With GGA-PBEsol, we obtain for Sr₃CdO₄ [Pm-3m, No. 221] a conventional cell volume of 127.6 Å³, a number of atoms in the cell of 8 and a volume per atom of 15.95 Å³. With r2SCAN meta-GGA, we obtain for ordered Mg₀.₄Cd₀.₆Te₀.₂S₀.₈ [Cmc2₁, No. 36] a unit cell volume (40 atoms) of 1035 Å³ and a volume per atom of 25.88 Å³. With GGA-PBEsol, we obtain for BaRhCuSn2 [F222] (remark: doubtful: it relaxed to a cell whose proportions differ from the given one's by over 8%) a cell volume (20 atoms) of 472.1 Å³. With revPBE, we obtain for PbSiO₃ (lead metasilicate) [Pm-3m, No. 221] a cell volume V of 53.93 Å³, a number of formula units Z of 1 and a volume per atom of 10.79 Å³. Calculations on CaPbZrTiO₆ [Amm2, No. 38] with GGA-PBEsol yield a unit-cell volume of 516.8 Å³ and a number of formula units Z of 4. Calculations on AgInS₂ (silver indium sulfide) [Amm2, No. 38] with GGA-PBEsol yield a cell volume of 769.9 Å³ and a number of atoms in the cell of 32. Calculations on Nb₅Ge [P-62m, No. 189] with MACE-MPA-0 (machine-learned potential) yield a unit cell volume (6 atoms) of 107.0 Å³ and a volume per atom of 17.83 Å³. With r2SCAN meta-GGA, we obtain for Sc₂CuAgO₄ [P2/m, No. 10] a unit-cell volume of 106.9 Å³ and a number of formula units Z of 1. With r²SCAN+U, we obtain for TlFeCr2O8 [C2/m] a unit-cell volume of 373.2 Å³ and a number of atoms in the cell of 24. Calculations on Ba₄PAt₃ [Cmmm, No. 65] with r²SCAN+rVV10 yield a cell volume (16 atoms) of 687.2 Å³ and a volume per atom of 42.95 Å³. With r2SCAN meta-GGA, we obtain for RuPd₃Ni₂ [P2/m, No. 10] a cell volume V (Z = 1) of 79.66 Å³. Calculations on Ni₄CuAl₅ [P4/m, No. 83] with r2SCAN meta-GGA yield a unit cell volume of 119.3 Å³ and a number of atoms in the cell of 10.